Simulation summary

According to PBEsol, the indium aluminum phosphide InAl3P4 [I-42m] has a lowest optical phonon at the zone centre (negative if imaginary) of 101.9 cm⁻¹, a mean linear thermal expansion coefficient at 300 K of 2.884 10⁻⁶/K, a mean Grüneisen parameter at 300 K of 0.434, a heat capacity at constant pressure at 300 K of 169.36 J/(mol K) and an entropy at 298.15 K of 192.96 J/(mol K).
According to PBEsol, the sodium indium sulfide NaInS2 [R-3m] has a lowest optical phonon at the zone centre (negative if imaginary) of 121.0 cm⁻¹, a mean linear thermal expansion coefficient at 300 K of 18.06 10⁻⁶/K, a thermal expansion coefficient across the c axis at 300 K of 14.60 10⁻⁶/K, a thermal expansion coefficient along the c axis at 300 K of 24.97 10⁻⁶/K, a mean Grüneisen parameter at 300 K of 1.450 and a heat capacity at constant pressure at 300 K of 95.60 J/(mol K).
According to PBEsol, RhCuAl2 [P4/mmm] has a lowest optical phonon at the zone centre (negative if imaginary) of 134.7 cm⁻¹, a mean linear thermal expansion coefficient at 300 K of 12.38 10⁻⁶/K, a mean Grüneisen parameter at 300 K of 2.126, a heat capacity at constant pressure at 300 K of 93.44 J/(mol K) and an entropy at 298.15 K of 113.20 J/(mol K).
According to PBEsol, cubic BiLi3 has a lowest optical phonon at the zone centre (negative if imaginary) of 167.9 cm⁻¹, a mean linear thermal expansion coefficient at 300 K of 32.87 10⁻⁶/K, a mean Grüneisen parameter at 300 K of 1.474, a heat capacity at constant pressure at 300 K of 92.96 J/(mol K) and an entropy at 298.15 K of 119.80 J/(mol K).
According to PET-OMAD-S (machine-learned potential), L12 Ir3Nb has a lowest optical phonon at the zone centre (negative if imaginary) of 136.4 cm⁻¹, a mean linear thermal expansion coefficient at 300 K of 6.045 10⁻⁶/K, a mean Grüneisen parameter at 300 K of 2.044, a heat capacity at constant pressure at 300 K of 96.24 J/(mol K) and an entropy at 298.15 K of 135.36 J/(mol K).
In experiments on CSi (6H, P63mc), the linear thermal expansion coefficient is 4.7 10⁻⁶/K (along c). In experiments on CSi (hexagonal, P63mc), the linear thermal expansion coefficient is 4.3 10⁻⁶/K (in the basal plane). In experiments on CSi (phase not stated), the linear thermal expansion coefficient is 4.5 10⁻⁶/K (nominal average), the Grüneisen parameter is 0.76 (300 K) and the heat capacity is 27.2 J/(mol K) (276 to 317 K, mean over range). At the PET-OMAD-S (machine-learned potential) level, 2H-CSi [P63mc] shows a lowest optical phonon at the zone centre (negative if imaginary) of 256.7 cm⁻¹, a mean linear thermal expansion coefficient at 300 K of 2.493 10⁻⁶/K, a thermal expansion coefficient across the c axis at 300 K of 1.629 10⁻⁶/K, a thermal expansion coefficient along the c axis at 300 K of 4.222 10⁻⁶/K, a mean Grüneisen parameter at 300 K of 0.727 and a heat capacity at constant pressure at 300 K of 27.30 J/(mol K).
At the PBEsol level, L12 NbZn3 [Pm-3m] shows a lowest optical phonon at the zone centre (negative if imaginary) of 146.5 cm⁻¹, a mean linear thermal expansion coefficient at 300 K of 10.62 10⁻⁶/K, a mean Grüneisen parameter at 300 K of 1.640, a heat capacity at constant pressure at 300 K of 96.76 J/(mol K) and an entropy at 298.15 K of 130.08 J/(mol K).
According to PBEsol, the Ni-Rh-Al compound NiRhAl2 [P4/mmm] has a lowest optical phonon at the zone centre (negative if imaginary) of 154.4 cm⁻¹, a mean linear thermal expansion coefficient at 300 K of 10.34 10⁻⁶/K, a mean Grüneisen parameter at 300 K of 1.969, a heat capacity at constant pressure at 300 K of 91.84 J/(mol K) and an entropy at 298.15 K of 103.24 J/(mol K).
According to PET-OMAD-S (machine-learned potential), the tantalum arsenide TaAs2 [C2/m] has a lowest optical phonon at the zone centre (negative if imaginary) of 121.5 cm⁻¹, a mean linear thermal expansion coefficient at 300 K of 6.828 10⁻⁶/K, a mean Grüneisen parameter at 300 K of 1.239, a heat capacity at constant pressure at 300 K of 70.83 J/(mol K) and an entropy at 298.15 K of 94.29 J/(mol K).
Experimentally, Ni3S2 (R32) has a heat capacity of 28.12 cal/(mol K) (293 K) and a standard entropy of 133.9 J/(mol K) (298 K). According to PBEsol, heazlewoodite (Ni3S2) has a lowest optical phonon at the zone centre (negative if imaginary) of 193.7 cm⁻¹, a mean linear thermal expansion coefficient at 300 K of 10.17 10⁻⁶/K, a mean Grüneisen parameter at 300 K of 1.560, a heat capacity at constant pressure at 300 K of 113.05 J/(mol K) and an entropy at 298.15 K of 122.05 J/(mol K).
At the PBEsol level, BaMg2Sb2 [P-3m1] shows a lowest optical phonon at the zone centre (negative if imaginary) of 69.91 cm⁻¹, a mean linear thermal expansion coefficient at 300 K of 13.33 10⁻⁶/K, a thermal expansion coefficient across the c axis at 300 K of 11.79 10⁻⁶/K, a thermal expansion coefficient along the c axis at 300 K of 16.42 10⁻⁶/K, a mean Grüneisen parameter at 300 K of 1.262 and a heat capacity at constant pressure at 300 K of 121.15 J/(mol K).
At the PBEsol level, the Nb-Ru-Al compound NbRu2Al [Fm-3m] (at p = 3 GPa) shows a lowest optical phonon at the zone centre (negative if imaginary) of 209.4 cm⁻¹, a mean linear thermal expansion coefficient at 300 K of 5.718 10⁻⁶/K, a mean Grüneisen parameter at 300 K of 1.716, a heat capacity at constant pressure at 300 K of 90.88 J/(mol K) and an entropy at 298.15 K of 101.32 J/(mol K).
According to PBEsol, the Co-Al compound CoAl3 [P4/mmm] has a lowest optical phonon at the zone centre (negative if imaginary) of 102.1 cm⁻¹, a mean linear thermal expansion coefficient at 300 K of 14.24 10⁻⁶/K, a mean Grüneisen parameter at 300 K of 1.762, a heat capacity at constant pressure at 300 K of 91.88 J/(mol K) and an entropy at 298.15 K of 99.24 J/(mol K).
When CaI2 (P-3m1) is measured, the heat capacity is 77.16 J/(mol K) (single crystal, 298 K). When CaI2 (hexagonal, P-3m1) is measured, the standard entropy is 145.3 J/(mol K) (298 K). According to PBEsol, the calcium iodide CaI2 [Pnnm] has a lowest optical phonon at the zone centre (negative if imaginary) of 32.65 cm⁻¹, a heat capacity at constant pressure at 300 K of 75.03 J/(mol K) and an entropy at 298.15 K of 152.13 J/(mol K).
At the PBEsol level, the mercury zinc telluride Hg2ZnTe3 [P3m1] shows a lowest optical phonon at the zone centre (negative if imaginary) of 20.10 cm⁻¹, a mean linear thermal expansion coefficient at 300 K of 5.626 10⁻⁶/K, a mean Grüneisen parameter at 300 K of 0.591, a heat capacity at constant pressure at 300 K of 146.70 J/(mol K) and an entropy at 298.15 K of 297.00 J/(mol K).
Measurements on CoSi2 (Fm-3m) find a linear thermal expansion coefficient of 10.14 10⁻⁶/K, a heat capacity of 15.62 cal/(mol K) (293 K) and a standard entropy of 15.3 cal/(mol K) (CaF2 type, 298 K). According to PBEsol, fluorite-type CoSi2 [Fm-3m] has a lowest optical phonon at the zone centre (negative if imaginary) of 340.7 cm⁻¹, a mean linear thermal expansion coefficient at 300 K of 8.116 10⁻⁶/K, a mean Grüneisen parameter at 300 K of 1.675, a heat capacity at constant pressure at 300 K of 64.71 J/(mol K) and an entropy at 298.15 K of 61.35 J/(mol K).
According to PBEsol, delafossite CuInO2 [R-3m] has a lowest optical phonon at the zone centre (negative if imaginary) of 123.5 cm⁻¹, a mean linear thermal expansion coefficient at 300 K of 4.175 10⁻⁶/K, a thermal expansion coefficient across the c axis at 300 K of 4.988 10⁻⁶/K, a thermal expansion coefficient along the c axis at 300 K of 2.550 10⁻⁶/K, a mean Grüneisen parameter at 300 K of 0.646 and a heat capacity at constant pressure at 300 K of 80.88 J/(mol K).
When BaB6 (Pm-3m) is measured, the linear thermal expansion coefficient is 6.8 10⁻⁶/K (CaB6 type, mean coefficient) and the standard entropy is 24.52 cal/(mol K) (298 K). At the PBE level, BaB6 [Pm-3m] shows a lowest optical phonon at the zone centre (negative if imaginary) of 180.8 cm⁻¹, a mean linear thermal expansion coefficient at 300 K of 4.830 10⁻⁶/K, a mean Grüneisen parameter at 300 K of 1.024, a heat capacity at constant pressure at 300 K of 97.44 J/(mol K) and an entropy at 298.15 K of 81.27 J/(mol K).
At the PET-OMAD-S (machine-learned potential) level, the molybdenum ruthenium silicide MoRuSi [F-43m] shows a lowest optical phonon at the zone centre (negative if imaginary) of 229.3 cm⁻¹, a mean linear thermal expansion coefficient at 300 K of 6.508 10⁻⁶/K, a mean Grüneisen parameter at 300 K of 1.875, a heat capacity at constant pressure at 300 K of 67.68 J/(mol K) and an entropy at 298.15 K of 75.48 J/(mol K).
According to PBEsol, O3-NaO2Sc has a lowest optical phonon at the zone centre (negative if imaginary) of 167.9 cm⁻¹, a mean linear thermal expansion coefficient at 300 K of 13.29 10⁻⁶/K, a thermal expansion coefficient across the c axis at 300 K of 10.33 10⁻⁶/K, a thermal expansion coefficient along the c axis at 300 K of 19.19 10⁻⁶/K, a mean Grüneisen parameter at 300 K of 1.489 and a heat capacity at constant pressure at 300 K of 81.96 J/(mol K).
Measurements on F2HNa (R-3m) find a heat capacity of 75 J/(mol K) (298 K). According to PET-OMAD-S (machine-learned potential), F2HNa [R-3m] has a lowest optical phonon at the zone centre (negative if imaginary) of 153.1 cm⁻¹, a mean linear thermal expansion coefficient at 300 K of 33.06 10⁻⁶/K, a thermal expansion coefficient across the c axis at 300 K of 48.87 10⁻⁶/K, a thermal expansion coefficient along the c axis at 300 K of 1.460 10⁻⁶/K, a mean Grüneisen parameter at 300 K of 1.195 and a heat capacity at constant pressure at 300 K of 71.08 J/(mol K).
At the PET-OMAD-S (machine-learned potential) level, delafossite CuGaO2 [R-3m] (at 5 GPa) shows a lowest optical phonon at the zone centre (negative if imaginary) of 119.0 cm⁻¹, a mean linear thermal expansion coefficient at 300 K of 5.790 10⁻⁶/K, a thermal expansion coefficient across the c axis at 300 K of 8.836 10⁻⁶/K, a thermal expansion coefficient along the c axis at 300 K of -0.301 10⁻⁶/K, a mean Grüneisen parameter at 300 K of 1.009 and a heat capacity at constant pressure at 300 K of 77.04 J/(mol K).
According to PBEsol, C15 HfW2 [Fd-3m] has a lowest optical phonon at the zone centre (negative if imaginary) of 131.5 cm⁻¹, a mean linear thermal expansion coefficient at 300 K of 4.644 10⁻⁶/K, a mean Grüneisen parameter at 300 K of 1.472, a heat capacity at constant pressure at 300 K of 72.96 J/(mol K) and an entropy at 298.15 K of 107.07 J/(mol K).
At the PBEsol level, delafossite CuO2Sc [R-3m] shows a lowest optical phonon at the zone centre (negative if imaginary) of 134.7 cm⁻¹, a mean linear thermal expansion coefficient at 300 K of 2.953 10⁻⁶/K, a thermal expansion coefficient across the c axis at 300 K of 5.737 10⁻⁶/K, a thermal expansion coefficient along the c axis at 300 K of -2.614 10⁻⁶/K, a mean Grüneisen parameter at 300 K of 0.480 and a heat capacity at constant pressure at 300 K of 78.76 J/(mol K).